Calculated properties

MnPb₂SrCl₈ (space group No. 10) by r2SCAN+U+rVV10 -> first-neighbor distance r(Mn–Cl) 2.55 angstrom, first-neighbor distance r(Sr–Cl) 2.86 angstrom, first-neighbor distance r(Pb–Cl) 2.87 angstrom
Zn₂HgCs₂H₆ (space group No. 2) by DFT (r2SCAN) -> first-neighbor distance r(Zn–H) 1.59 angstrom, first-neighbor distance r(Cs–H) 3.05 angstrom, first-neighbor distance r(Hg–H) 3.08 angstrom
Sn₂La₄N (space group No. 11) by DFT (r2SCAN) -> first-neighbor distance r(La–N) 2.30 angstrom, first-neighbor distance r(La–Sn) 3.21 angstrom
EuI₂·2H₂O (space group No. 15) by DFT (r2SCAN) -> first-neighbor distance r(O–H) 0.97 angstrom, first-neighbor distance r(H–I) 2.56 angstrom, first-neighbor distance r(Eu–O) 2.69 angstrom
TcKBr₆Cl (space group No. 1) by r2SCAN+rVV10 -> first-neighbor distance r(Br–Cl) 2.41 angstrom, first-neighbor distance r(Tc–Br) 2.45 angstrom, first-neighbor distance r(K–Br) 3.21 angstrom
CrYbF₆ (space group No. 148) by r2SCAN+U -> first-neighbor distance r(Cr–F) 1.91 angstrom, first-neighbor distance r(Yb–F) 2.14 angstrom
InZn₂Ir₂NiZr₃ (space group No. 38) by DFT (r2SCAN) -> first-neighbor distance r(Ni–Zn) 2.46 angstrom, first-neighbor distance r(Ni–In) 2.58 angstrom, first-neighbor distance r(Zr–Ni) 2.67 angstrom, first-neighbor distance r(Zr–Ir) 2.72 angstrom
Pt₆BaB₃ (space group No. 1) by DFT (r2SCAN) -> first-neighbor distance r(Pt–B) 2.06 angstrom, first-neighbor distance r(Ba–Pt) 3.01 angstrom
Au₂YGe₂ (space group No. 139) by DFT (r2SCAN) -> distance between nearest germanium atoms 2.39 angstrom, first-neighbor distance r(Au–Ge) 2.60 angstrom, first-neighbor distance r(Y–Ge) 3.29 angstrom
ZnEuCsSe₃ (space group No. 63) by r2SCAN+rVV10 -> first-neighbor distance r(Zn–Se) 2.43 angstrom, first-neighbor distance r(Eu–Se) 2.92 angstrom, first-neighbor distance r(Cs–Se) 3.60 angstrom
Ni₃C (space group No. 182) by DFT (r2SCAN) -> first-neighbor distance r(Ni–C) 1.87 angstrom
NbGdSr₂O₆ (space group No. 14) by DFT (r2SCAN) -> first-neighbor distance r(Nb–O) 2.00 angstrom, first-neighbor distance r(Gd–O) 2.28 angstrom, first-neighbor distance r(Sr–O) 2.50 angstrom
La2MgGa2 (space group P4/mbm) by DFT (r2SCAN) -> distance between nearest gallium atoms 2.66 angstrom, first-neighbor distance r(Mg–Ga) 3.03 angstrom, first-neighbor distance r(La–Ga) 3.19 angstrom
LiNpICl4 (space group C2/m) by r2SCAN+rVV10 -> first-neighbor distance r(Li–Cl) 2.44 angstrom, first-neighbor distance r(Np–Cl) 2.53 angstrom, first-neighbor distance r(Np–I) 3.07 angstrom
Ta₁₁Ni₂Se₈ (space group No. 58) by DFT (r2SCAN) -> first-neighbor distance r(Ni–Ta) 2.48 angstrom, first-neighbor distance r(Ta–Se) 2.54 angstrom
Y2GaSbO7 (space group Imma) by DFT (r2SCAN) -> first-neighbor distance r(Sb–O) 1.96 angstrom, first-neighbor distance r(Ga–O) 1.98 angstrom, first-neighbor distance r(Y–O) 2.19 angstrom
ThLaRb₂S₄ (space group No. 10) by r2SCAN+rVV10 -> first-neighbor distance r(Th–S) 2.82 angstrom, first-neighbor distance r(La–S) 2.92 angstrom, first-neighbor distance r(Rb–S) 3.28 angstrom
InZnIrBa (space group No. 160) by DFT (r2SCAN) -> first-neighbor distance r(Ir–Zn) 2.57 angstrom, first-neighbor distance r(Ir–In) 2.78 angstrom, first-neighbor distance r(Ba–Zn) 3.46 angstrom
TaWMn4 (space group P-3m1) by DFT (r2SCAN) -> distance between nearest manganese atoms 2.37 angstrom, first-neighbor distance r(W–Mn) 2.81 angstrom, first-neighbor distance r(Ta–Mn) 2.83 angstrom
IrGdH₆ (space group No. 166) by DFT (r2SCAN) -> first-neighbor distance r(Ir–H) 1.65 angstrom, first-neighbor distance r(Gd–H) 2.48 angstrom
PdCoBa₂O₆ (space group No. 12) by r2SCAN+U -> first-neighbor distance r(Co–O) 1.85 angstrom, first-neighbor distance r(Pd–O) 1.98 angstrom, first-neighbor distance r(Ba–O) 2.82 angstrom
C₁₈H₁₃BrS (space group No. 2) by r2SCAN+rVV10 -> first-neighbor distance r(C–H) 1.08 angstrom, distance between nearest carbon atoms 1.37 angstrom, first-neighbor distance r(C–S) 1.77 angstrom, first-neighbor distance r(C–Br) 1.91 angstrom
Sn₂Lu (space group No. 63) by DFT (r2SCAN) -> distance between nearest tin atoms 2.97 angstrom, first-neighbor distance r(Lu–Sn) 3.10 angstrom
Ru₅Nb₃B₂ (space group No. 127) by DFT (r2SCAN) -> first-neighbor distance r(Ru–B) 2.18 angstrom, first-neighbor distance r(Nb–Ru) 2.63 angstrom, first-neighbor distance r(Nb–B) 2.69 angstrom